TiNb6MoO20 (space group Pm) was studied in rev-vdW-DF2, where its unit cell volume (28 atoms) equals 389.2 Å³ and its volume per atom equals 13.90 Å³.
W5Ge3 (space group I4/mcm) was studied in r²SCAN, where its unit cell volume (Z = 4) equals 483.5 Å³.
Within r²SCAN, CdV4C2 (space group P-3m1) is found to have a unit cell volume of 169.0 Å³ and a number of atoms in the cell of 14.
TiHf2O6 (space group P21/c) was studied in r²SCAN, where its unit cell volume equals 396.7 Å³, its number of formula units Z equals 4 and its volume per atom equals 11.02 Å³.
Within PET-OMat-S (machine-learned potential), CoFe6 (space group R-3m) is found to have a unit cell volume (hexagonal axes) of 241.3 Å³, a number of formula units Z of 3 and a volume per atom of 11.49 Å³.
Mo3Ta2 (space group R-3m) was studied in PET-OMat-S (machine-learned potential), where its unit cell volume (hexagonal axes) equals 249.8 Å³ and its number of formula units Z equals 3.
BiMgKCl6 (space group P312) was studied in PBEsol, where its unit cell volume equals 269.6 Å³ and its number of formula units Z equals 1.
Within r²SCAN+rVV10, RhMnBiSe4 (space group P21/c) is found to have a unit cell volume of 614.9 Å³, a number of atoms in the cell of 28 and a volume per atom of 21.96 Å³.
Cs2KRhF6 (space group Fm-3m) was studied in optB88-vdW, where its unit cell volume (Z = 4) equals 741.7 Å³.
Within PET-OMat-S (machine-learned potential), Bi2SrO6 (space group P-31m) is found to have a unit cell volume of 151.0 Å³ and a number of formula units Z of 1.
CdZn4S2Se3 (space group Imm2) was studied in r²SCAN0, where its unit cell volume equals 449.4 Å³ and its number of formula units Z equals 2.
Within r²SCAN, MgFeGa (space group C2/m) is found to have a unit cell volume of 553.3 Å³, a number of formula units Z of 12 and a volume per atom of 15.37 Å³.
Within SevenNet-0 (machine-learned potential), ZrPbSc2O6 (space group P4/mmm) is found to have a unit cell volume of 130.1 Å³ and a number of atoms in the cell of 10.
Within vdW-DF3-opt2, NH6AsO4 (space group I-42d) is found to have a unit cell volume of 448.8 Å³ and a number of atoms in the cell of 48.
Within rVV10, Lu2Ge2O5 (space group P-3m1) is found to have a unit cell volume of 130.8 Å³ and a number of formula units Z of 1.
ScHfTaO6 (space group P42nm) was studied in HSE06, where its unit cell volume (18 atoms) equals 217.1 Å³ and its volume per atom equals 12.06 Å³.